{"compound": "WCo2Zn", "space_group": "P4/mmm, #123", "method": "LDA", "unit-cell volume (4 atoms) [Å³]": 46.86, "volume per atom [Å³]": 11.72}
{"compound": "WNiRhIr", "space_group": "I-4m2, #119", "method": "r2SCAN", "unit-cell volume [Å³]": 108.3, "number of atoms in the cell": 8}
{"compound": "AuSnF3", "space_group": "P3", "method": "r²SCAN+rVV10", "conventional cell volume (Z = 16) [Å³]": 1297, "volume per atom [Å³]": 16.21}
{"compound": "Y6Mg2ON", "space_group": "Fm-3m, #225", "method": "r2SCAN", "unit cell volume (Z = 4) [Å³]": 918.0}
{"compound": "LiSrFeF6", "space_group": "P21/c, #14", "method": "r²SCAN+U", "cell volume V [Å³]": 471.6, "number of formula units Z": 4, "volume per atom [Å³]": 13.10}
{"compound": "AuAg2Zn", "space_group": "P4/mmm, #123", "method": "optB88-vdW", "volume of the conventional unit cell (Z = 1) [Å³]": 68.54, "volume per atom [Å³]": 17.14}
{"compound": "V3C2P", "space_group": "P63/mmc, #194", "method": "r2SCAN", "unit cell volume [Å³]": 123.7, "number of atoms in the cell": 12, "volume per atom [Å³]": 10.31}
{"compound": "CsHgSb", "space_group": "P63/mmc, #194", "method": "PBE+D3(BJ)", "cell volume [Å³]": 231.7, "number of atoms in the cell": 6}
{"compound": "Ba2CdTe2Cl2", "space_group": "P-4m2", "method": "r²SCAN+rVV10", "unit cell volume [Å³]": 229.7, "number of formula units Z": 1, "volume per atom [Å³]": 32.81}
{"compound": "Zr2TiN", "space_group": "Cmcm, #63", "method": "r2SCAN", "unit cell volume (Z = 4) [Å³]": 266.1}
{"compound": "KZnP", "space_group": "P63/mmc, #194", "method": "PBEsol", "unit-cell volume [Å³]": 141.0, "number of atoms in the cell": 6}
{"compound": "B4NP2As", "space_group": "Pmm2, #25", "method": "GFN1-xTB (tight binding)", "remark": "doubtful: it relaxed to a cell whose proportions differ from the given one's by over 8%", "unit cell volume (Z = 1) [Å³]": 113.4}
{"compound": "LiScS2", "space_group": "R-3m, #166", "method": "optB88-vdW", "unit cell volume (hexagonal axes, 12 atoms) [Å³]": 215.9}
{"compound": "CaNiSi2", "space_group": "Cmcm, #63", "method": "SevenNet-l3i5 (machine-learned potential)", "cell volume (Z = 4) [Å³]": 271.3, "volume per atom [Å³]": 16.96}
{"compound": "Cs2TeBr4Cl2", "space_group": "I4/mmm, #139", "method": "r²SCAN+rVV10", "conventional cell volume (Z = 2) [Å³]": 615.8, "volume per atom [Å³]": 34.21}
{"compound": "LiCa2AsO", "space_group": "Ima2, #46", "method": "r2SCAN", "unit-cell volume [Å³]": 364.8, "number of atoms in the cell": 20}
{"compound": "Ca2Zn2I", "space_group": "P63/mmc, #194", "method": "r²SCAN+rVV10", "unit cell volume (Z = 2) [Å³]": 271.6, "volume per atom [Å³]": 27.16}
{"compound": "Sc2MgB4N", "space_group": "R-3m, #166", "method": "r2SCAN", "volume of the conventional unit cell (hexagonal axes) [Å³]": 245.3, "number of formula units Z": 3, "volume per atom [Å³]": 10.22}
{"compound": "Ba2AsP5", "space_group": "Cm, #8", "method": "r²SCAN+rVV10", "cell volume V [Å³]": 403.0, "number of formula units Z": 2, "volume per atom [Å³]": 25.19}
{"compound": "CdMg2Sb2", "space_group": "P-3m1", "method": "MACE-MPA-0 (machine-learned potential)", "cell volume [Å³]": 139.6, "number of formula units Z": 1}
{"compound": "LaFCl2", "space_group": "R3m", "method": "vdW-DF2", "conventional cell volume (hexagonal axes) [Å³]": 303.8, "number of formula units Z": 3, "volume per atom [Å³]": 25.31}
{"compound": "CdPb3Se3Te", "space_group": "R3m, #160", "method": "MACE-MPA-0 (machine-learned potential)", "cell volume V (hexagonal axes) [Å³]": 828.3, "number of formula units Z": 3}
{"compound": "MnAu", "space_group": "Pm-3m, #221", "method": "LDA", "remark": "not the ground state", "volume of the unit cell [Å³]": 30.49, "number of formula units Z": 1}
{"compound": "Na4BiH", "space_group": "C2/m", "method": "r²SCAN+rVV10", "unit cell volume [Å³]": 600.5, "number of formula units Z": 4, "volume per atom [Å³]": 25.02}
{"compound": "Rh6Mg4InGa", "space_group": "I4/mmm, #139", "method": "HSE06", "cell volume [Å³]": 353.9, "number of atoms in the cell": 24, "volume per atom [Å³]": 14.75}
{"compound": "NaAgC2N2", "space_group": "R-3m", "method": "PBEsol", "unit-cell volume (hexagonal axes, Z = 3) [Å³]": 308.5}
{"compound": "In2Ga2PNAs2", "space_group": "Pm, #6", "method": "r2SCAN", "conventional cell volume [Å³]": 171.3, "number of formula units Z": 1}
{"compound": "CoRu4Al5", "space_group": "P4/mmm, #123", "method": "r2SCAN", "cell volume [Å³]": 129.2, "number of atoms in the cell": 10, "volume per atom [Å³]": 12.92}
{"compound": "HgTlAlSeTe3", "space_group": "P1", "method": "rev-vdW-DF2", "unit-cell volume [Å³]": 233.1, "number of formula units Z": 1, "volume per atom [Å³]": 33.30}
{"compound": "Sr7Mg16CdP16", "space_group": "Cm, #8", "method": "r²SCANh", "volume of the unit cell [Å³]": 1829, "number of formula units Z": 2}
{"compound": "Rb2PdC2", "space_group": "P-3m1, #164", "method": "PBE", "cell volume [Å³]": 136.8, "number of atoms in the cell": 5}
{"compound": "Ag2CdSiSe3Te", "space_group": "Cm, #8", "method": "r2SCAN", "cell volume V [Å³]": 432.9, "number of formula units Z": 2}